Computed values

yavapaiite-type BaMoP$_2$O$_8$ | r²SCAN+rVV10 (remark: other calculations of this phase find no net moment) | net moment: 2.00 μB/formula unit